crystal  space group  system  method  remark  result
Mn2CoAl  F-43m  +3% biaxial strain in the (110) plane  PET-OMat-S+D3(BJ) (machine-learned potential)  -  E(ε) − E(0) 24.31 meV/atom; mean biaxial stress (tension positive) 10.14 GPa
Sr2ScInSe5  Cmc2_1  -  r2SCAN+rVV10 shifted to the HSE06 gap  -  theoretical energy difference ΔE (absorption onset minus band gap) 0.11 eV; direct absorption edge (α = 10 μm⁻¹) 3.12 eV; direct absorption coefficient at 589 nm 0.00 per μm; photovoltaic efficiency limit of a 0.5 μm film from direct optical transitions 13.9 %
RbLaCl4  Pnma  -  r2SCAN+rVV10  -  mean Rb Bader volume 26.7 Å³; mean La Bader volume 19.8 Å³; mean Cl Bader volume 29.3 Å³
Tl9HoTe6  I4/m  -  r2SCAN+rVV10  -  density ρ 8.86 g/cm^3; E_hull (compound itself excluded from the hull) -5 meV/atom
ScZn2Al  P4/mmm  -  LDA  -  atomic volume 15.6 Å³ per atom
LiScVF6  P4_2nm  -  HSE06  -  theoretical direct gap Eg^dir 3.71 eV
Mn3Co  I4/mmm  -  r2SCAN  -  E_f -0.10 eV/atom
ML antimonene/VTe2  -  -  r2SCAN+rVV10  -  work of adhesion W_adh for rigid separation 0.234 J/m^2; interfacial spacing 3.71 angstrom; contact work function 4.83 eV; vacuum-level shift ΔE_vac upon sheet adsorption -0.144 eV
GaB4P5  R3m  -  MS-B86bl  -  DOS within ~0.2 eV of EF 0.069 states/eV per atom
Sc2MnNiGa4  Amm2  -  r2SCAN  -  volume scaling exponent of the magnetic moment 0.76; bulk modulus B 103 GPa
MgNiGe2O6  R3  temperature: 300, grain: 50  Boltzmann equation in r2SCAN+U  -  mean phonon Γ/ω at 300 K (r2SCAN+U BTE) 1.20 %; relative contribution of phonon coherences to the lattice thermal conductivity at 300 K (BTE, r2SCAN+U) 1.85 %
Rb2NbCl6  I4/mmm  -  r2SCAN+rVV10  -  VB1–VB2 splitting in the spin channel of the VBM 2.33 eV
Tm  R-3m  -  rev-vdW-DF2  -  E_f 0.00 eV/atom
CsH2I  Pmmn  -  PBEsol  -  wavenumber of the lowest-lying optical phonon at the Brillouin zone centre (negative if imaginary) -157.0 cm⁻¹; direction-averaged optical dielectric constant 2.946; directionally averaged long-wavelength refractive index 1.716
Ni2Mo3O8  P6_3mc  -1% biaxial strain in the (0001) plane  PBEsol  doubtful: this method may have relaxed the cell to another structure than the given one  atomic volume 10.9 Å³ per atom
Cu3Au-type Pt3Sn  -  +1% biaxial strain in the (111) plane, other dimensions held  SCAN  -  DOS within ~0.2 eV of EF 0.300 states/eV per atom; ⟨vF⟩ 3.351 10⁵ m/s; E(ε) − E(0) 4.843 meV/atom; mean biaxial stress (tension positive) 4.943 GPa
YSc2Cu  Pnma  -  r2SCAN  -  worst-axis resistivity scaling figure of merit ρ0 × λ 92.5 ×10⁻¹⁶ Ω m²
Cu2SiTe3  Imm2  -  r2SCAN+rVV10  -  density of states at the Fermi level with spin-orbit coupling 0.12 per eV per atom
La4N2Se2S  C2/m  -  r2SCAN  -  valence-band hole effective mass at an angle of 2° to the reciprocal axis a* 0.40 m₀; mh* (2° from c) 1.1 m₀; effective hole mass parallel to b 2.4 m₀
KNaThF6  P-3  p-type conduction  HSE06 + spin-orbit coupling  The holes are so heavy that they may hop rather than move in bands, which the calculation assumes  300 K Seebeck coefficient when doped to 1e+18 carriers per cubic centimeter 818 μV K⁻¹; 300 K Seebeck coefficient when doped to 1e+19 carriers per cubic centimeter 620 μV K⁻¹; 300 K Seebeck coefficient when doped to 1e+20 carriers per cubic centimeter 422 μV K⁻¹; 300 K Seebeck coefficient when doped to 1e+21 carriers per cubic centimeter 224 μV K⁻¹
K3AsP2  C2/c  -0.8% uniaxial strain along [100]  PBEsol  -  E(ε) − E(0) -0.145 meV/atom; σ_uniaxial (tensile > 0) 0.164 GPa
Zr4Ru3Zn  Pmmm  -  r2SCAN  -  DOS(EF) 0.29 per eV per atom
K2LaCl5  Pnma  at 300 K  r2SCAN+rVV10  -  κ_lat 0.77 W m-1 K-1; phonon thermal conductivity of the isotopically pure crystal 0.77 W m-1 K-1; κph with boundary scattering for 100 nm grains 0.68 W m-1 K-1; lattice thermal diffusivity 0.53 mm²/s; heat capacity at constant volume (Cv) 1.45 MJ/(m³ K); heat-capacity-weighted anharmonic phonon linewidth as a percentage of frequency 4.6
C9H18N2O2  P-1  -  r2SCAN+rVV10  -  splitting of the top two valence bands 0.04 eV